CaCrLaO$_{6}$Sn (Pc) | r2SCAN+U and HSE06 | highest polar longitudinal optical phonon frequency: 718 cm⁻¹
Na2UF8 (I4/mmm) | r2SCAN (remark: has imaginary modes) | highest polar longitudinal optical phonon frequency: 551 cm⁻¹
GaS$_{3}$Sc (Pnma) | r2SCAN | highest polar longitudinal optical phonon frequency: 415 cm⁻¹
Ba$_{2}$H$_{6}$MnO$_{6}$ (P2$_{1}$/c) | r2SCAN+U and HSE06 | highest polar longitudinal optical phonon frequency: 3724 cm⁻¹
La2HfO5 (Pnma) | r2SCAN | highest polar longitudinal optical phonon frequency: 659 cm⁻¹
Sr4OBr6 (P63mc) | r2SCAN and r2SCAN+rVV10 | highest polar longitudinal optical phonon frequency: 396 cm⁻¹
ordered Cd$_{0.25}$Zn$_{0.75}$Se (Amm2) | r2SCAN and r2SCAN+rVV10 | highest polar longitudinal optical phonon frequency: 244 cm⁻¹